Simulation summary

Formula, Symmetry, Theory, Result
CrCl2, I4/mcm, r2SCAN+U+rVV10, unit cell volume 282.4 Å³; number of atoms in the cell 12
Zr3AgAl3Si2, #189, DFT-LDA, volume of the conventional unit cell 150.3 Å³; number of atoms in the cell 9
AgAuCaGeTe4, #82, r2SCAN0, unit cell volume 539.4 Å³; number of atoms in the cell 16; volume per atom 33.71 Å³
YNbAsO, P4/nmm, DFT (PBEsol), unit-cell volume (Z = 2) 136.7 Å³; volume per atom 17.09 Å³
PbSnSTe, #12, HSE06 hybrid DFT, unit-cell volume 467.4 Å³; number of atoms in the cell 16
BaNbS3, #221, LDA+SOC, unit cell volume (5 atoms) 111.0 Å³
L12 scandium trialuminide, -, r2SCAN meta-GGA, cell volume V 68.18 Å³; number of atoms in the cell 4
Sc3Ru2, P4/mmm, r2SCAN meta-GGA, volume of the unit cell (Z = 2) 181.4 Å³
NaLiCd2, P4/mmm, r2SCAN meta-GGA, unit-cell volume 86.24 Å³; number of formula units Z 1; volume per atom 21.56 Å³
rock-salt niobium nitride, -, SevenNet-l3i5 (machine-learned potential), volume of the unit cell (Z = 4) 88.29 Å³
rhombohedral indium(III) oxide, -, DFT (PBEsol), volume of the conventional unit cell (hexagonal axes) 382.5 Å³; number of formula units Z 6
chalcopyrite copper aluminum disulfide, -, mBEEF, volume of the conventional unit cell (Z = 4) 295.7 Å³
BaAu2SnS2Se2, #5, MACE-MPA-0 (machine-learned potential), volume of the unit cell 476.1 Å³; number of atoms in the cell 16; volume per atom 29.76 Å³
Zn5SnSi, #123, HISS, unit cell volume 124.1 Å³; number of formula units Z 1
Ga4As3Sb, #156, GFN1-xTB (tight binding), unit cell volume 202.4 Å³; number of atoms in the cell 8
Cu2CdSiSe4, #82, PET-MAD-S 1.6 (machine-learned potential), cell volume V 360.3 Å³; number of atoms in the cell 16; volume per atom 22.52 Å³
Na2MoF6, #12, r2SCAN+U, unit cell volume (Z = 2) 344.0 Å³
Hf3Mn4Al, #166, PET-OMat-S (machine-learned potential), "unit cell volume (hexagonal axes, Z = 3) 362.5 Å³; volume per atom 15.10 Å³"
Ti2AuZn, #139, r2SCAN meta-GGA, volume of the unit cell 129.0 Å³; number of formula units Z 2; volume per atom 16.12 Å³
Ba2RhPt3Sb4, #115, r2SCAN meta-GGA, unit cell volume 241.1 Å³; number of formula units Z 1; volume per atom 24.11 Å³
Cu3Ag3Sn2, Pmm2, DFT (PBEsol), unit cell volume (Z = 1) 129.1 Å³
Na4MoFe2As4, #111, r2SCAN+rVV10, unit-cell volume 225.6 Å³; number of formula units Z 1
GeBi2Sb2Te7, #164, rev-vdW-DF2, conventional cell volume (Z = 1) 392.0 Å³
Pa2IrS6, #14, r2SCAN meta-GGA, unit cell volume 366.5 Å³; number of formula units Z 2; volume per atom 20.36 Å³